DFT results

* NdAg2In (Fm-3m): DFT (r2SCAN) phonon energy below which half of the resistivity at 77 K lies 4.9 meV
* ScTe4 (P4/mcc): PBEsol+SOC phonon energy below which half of the resistivity at 77 K lies 9.8 meV